Cd3TeS2 (space group Fdd2); r2SCAN+rVV10; electron effective mass: 0.13 m_e